HSE06 predicts that Ga2PtRh3 (P-3m1) has a unit cell volume (6 atoms) of 83.68 Å³.

GGA-PBEsol predicts that SiGe (P-4m2) has a unit cell volume of 170.2 Å³ and a number of formula units Z of 4.

GGA-PBEsol gives In2AgTi2Zr (I4/mmm) a unit cell volume of 448.3 Å³ and a number of atoms in the cell of 24.

r²SCAN predicts that Zn3Ni5B2 (P4/mbm) has a unit cell volume (20 atoms) of 206.6 Å³.